Simulation summary

1. Ba₂Co₅Ge₄ (C2/m, #12): PBEsol+DMFT linear specific heat coefficient γ 32.74 mJ/(mol K²)